Calculated properties

Calculations on InSnSe₃ [#2] with r2SCAN + spin-orbit coupling (remark: The undoped crystal's own electrons and holes change the coefficient by 10 μV/K or more up to 10²¹ per cm³ at 300 K, up to 10²¹ at 600 K and up to 10²¹ at 900 K, and the second set's often at heavier doping and lower temperature too. Those values, of which some even have their sign reversed, hang on the overlap, and on giving electrons and holes the same relaxation time. r2SCAN can close a real gap. HSE06 gives these bands no gap) yield a S_undoped(300 K) of 0 uV/K, a S_undoped(600 K) of 1 uV/K and a S_undoped(900 K) of 1 uV/K. With r2SCAN + spin-orbit coupling, we obtain for Ba2ZrTiS6 [R-3m] (remark: The undoped crystal's own electrons and holes change the coefficient by 10 μV/K or more up to 10¹⁸ per cm³ at 300 K, up to 10¹⁹ at 600 K and up to 10²⁰ at 900 K, and the second set's often at heavier doping and lower temperature too. Those values, of which some even have their sign reversed, hang on the gap, and on giving electrons and holes the same relaxation time. r2SCAN usually makes a gap too narrow. HSE06 gives these bands a gap of 0.64 eV) a S_undoped(300 K) of -140 uV/K, a S_undoped(600 K) of -82 uV/K and a S_undoped(900 K) of -57 uV/K. With HSE06 + spin-orbit coupling, we obtain for Cu₂ZnSnTe₃Se [#8] a Seebeck coefficient α (undoped, direction of maximum σ, T = 300 K) of -57 uV/K, a Seebeck coefficient α (undoped, direction of maximum σ, T = 600 K) of -68 uV/K, a Seebeck coefficient α (undoped, direction of maximum σ, T = 900 K) of -65 uV/K, a thermopower S at 300 K (undoped, direction of second-highest electrical conductivity) of -85 uV/K, a thermopower S at 600 K (undoped, direction of second-highest electrical conductivity) of -54 uV/K and a thermopower S at 900 K (undoped, direction of second-highest electrical conductivity) of -30 uV/K. Calculations on NiP₂Se₆ [#5] with HSE06 + spin-orbit coupling yield a Seebeck coefficient α (undoped, direction of maximum σ, T = 300 K) of 718 uV/K, a Seebeck coefficient α (undoped, direction of maximum σ, T = 600 K) of 304 uV/K, a Seebeck coefficient α (undoped, direction of maximum σ, T = 900 K) of 159 uV/K, a thermopower S at 300 K (undoped, direction of second-highest electrical conductivity) of 522 uV/K, a thermopower S at 600 K (undoped, direction of second-highest electrical conductivity) of 248 uV/K and a thermopower S at 900 K (undoped, direction of second-highest electrical conductivity) of 129 uV/K. Calculations on hexagonal Pd₂Ge with r2SCAN + spin-orbit coupling (remark: The undoped crystal's own electrons and holes change the coefficient by 10 μV/K or more up to 10²¹ per cm³ at 300 K, up to 10²¹ at 600 K and up to 10²¹ at 900 K, and the second set's often at heavier doping and lower temperature too. Those values hang on the overlap, and on giving electrons and holes the same relaxation time. HSE06 gives these bands no gap) yield an undoped thermopower at 300 K with ∇T along a of 3 uV/K, an undoped thermopower at 600 K with ∇T along a of 5 uV/K, an undoped thermopower at 900 K with ∇T along a of 8 uV/K, an undoped c-axis Seebeck coefficient at 300 K of 4 uV/K, an undoped c-axis Seebeck coefficient at 600 K of 8 uV/K and an undoped c-axis Seebeck coefficient at 900 K of 12 uV/K. With r2SCAN + spin-orbit coupling, we obtain for AgMg₂GaTe₄ [#121] an undoped thermopower at 900 K with ∇T along a of -426 uV/K and an undoped c-axis Seebeck coefficient at 900 K of -256 uV/K. Calculations on β-Sr₂GeN₂ with HSE06 + spin-orbit coupling yield an undoped thermopower at 300 K with ∇T along a of -20 uV/K, an undoped thermopower at 600 K with ∇T along a of -22 uV/K, an undoped thermopower at 900 K with ∇T along a of -24 uV/K, a Seebeck coefficient along b at zero doping and T = 300 K of 54 uV/K, a Seebeck coefficient along b at zero doping and T = 600 K of 69 uV/K and a Seebeck coefficient along b at zero doping and T = 900 K of 73 uV/K. Calculations on CrB-type VB [Cmcm] with r2SCAN + spin-orbit coupling (remark: The undoped crystal's own electrons and holes change the coefficient by 10 μV/K or more up to 10²¹ per cm³ at 300 K, up to 10²¹ at 600 K and up to 10²¹ at 900 K, and the second set's often at heavier doping and lower temperature too. Those values, of which some even have their sign reversed, hang on the overlap, and on giving electrons and holes the same relaxation time. r2SCAN can close a real gap. HSE06 gives these bands no gap) yield an undoped thermopower at 300 K with ∇T along a of -14 uV/K, an undoped thermopower at 600 K with ∇T along a of -24 uV/K, an undoped thermopower at 900 K with ∇T along a of -29 uV/K, a Seebeck coefficient along b at zero doping and T = 300 K of -25 uV/K, a Seebeck coefficient along b at zero doping and T = 600 K of -42 uV/K and a Seebeck coefficient along b at zero doping and T = 900 K of -52 uV/K. Calculations on MgTa₂S₄ [#44] with HSE06 + spin-orbit coupling yield an undoped thermopower at 300 K with ∇T along a of -135 uV/K, an undoped thermopower at 600 K with ∇T along a of -63 uV/K, an undoped thermopower at 900 K with ∇T along a of -23 uV/K, a Seebeck coefficient along b at zero doping and T = 300 K of -43 uV/K, a Seebeck coefficient along b at zero doping and T = 600 K of -61 uV/K and a Seebeck coefficient along b at zero doping and T = 900 K of -61 uV/K. With r2SCAN + spin-orbit coupling, we obtain for Cu3VTe3S [R3m] (remark: The undoped crystal's own electrons and holes change the coefficient by 10 μV/K or more up to 10¹⁸ per cm³ at 600 K and up to 10¹⁹ at 900 K, and the second set's often at heavier doping and lower temperature too. Those values hang on the gap, and on giving electrons and holes the same relaxation time. r2SCAN usually makes a gap too narrow. HSE06 gives these bands a gap of 0.99 eV) a S_undoped(300 K) of 587 uV/K, a S_undoped(600 K) of 333 uV/K and a S_undoped(900 K) of 250 uV/K. With HSE06 + spin-orbit coupling, we obtain for BPSe₄ [#82] an undoped thermopower at 900 K with ∇T along a of 254 uV/K. With r2SCAN + spin-orbit coupling, we obtain for ordered ZnSn₀.₅Ge₀.₅P₂ [#82] an undoped thermopower at 900 K with ∇T along a of -88 uV/K and an undoped c-axis Seebeck coefficient at 900 K of -18 uV/K.